First-principles data

As measured, Al2SiO5 (P-1) has a thermal conductivity of 14.1 W/(m K) (kyanite, 298 K, mean over directions, natural). Calculations on kyanite (Al2SiO5) (temperature: 300) with DFT-HSE06 yield a HSE06 κph(300 K) along the crystallographic c axis from the Peierls–Boltzmann equation of 23.03 W m⁻¹ K⁻¹. With r²SCAN+rVV10, we obtain for a (110)-oriented surface of orthorhombic AgBi2O2(PO4) [Pna21] a surface energy of 0.61 J m-2. Calculations on mobile electrons in tetragonal Al2BiSb [I-42d] with HSE06 + spin-orbit coupling yield a thermoelectric power (TEP) at room temperature with doping of 1e+18 per cubic centimetre of -174 μV K⁻¹, a thermoelectric power (TEP) at room temperature with doping of 1e+19 per cubic centimetre of -146 μV K⁻¹, a thermoelectric power (TEP) at room temperature with doping of 1e+20 per cubic centimetre of -100 μV K⁻¹ and a thermoelectric power (TEP) at room temperature with doping of 1e+21 per cubic centimetre of -41 μV K⁻¹. With DFT-r2SCAN, we obtain for HfAuZn [P-6m2] a bulk resistivity times mean free path along the axis where the product is largest of 17.9 ×10⁻¹⁶ Ω m². Calculations on tetragonal Y2AgAu4Ga3 [P-4m2] with DFT-r2SCAN yield a ΔEf of -0.57 eV atom⁻¹. Calculations on a sulfur-site vacancy (V_S) in tetragonal ordered SrSe0.75S0.25 [P4/mmm] with DFT-HSE06 (remark: further charges may be stable) yield an ε(+1/+2) − Ev of 1.52 eV, an Ec − ε(+1/+2) of 1.58 eV, an ε(0/+1) − Ev of 2.63 eV and an Ec − ε(0/+1) of 0.47 eV. Calculations on tetragonal Nb5Se4(110) with an orthorhombic PdGe(111) overlayer with r²SCAN+rVV10 yield a W_sep of 1.50 J m-2, a minimum distance across the interface d_min of 2.49 angstrom and a work function difference (PdGe minus Nb5Se4) of 0.82 eV. Calculations on monoclinic Nb2O5 [C2/m] (uniaxial strain ∥ [100]: +1.6%) with r²SCAN+rVV10 (remark: doubtful: it relaxed to a cell whose proportions differ from the given one's by over 8%) yield a strain-induced change in total energy of 0.574 meV per atom and an axial stress under uniaxial loading (tensile positive) of 0.672 GPa.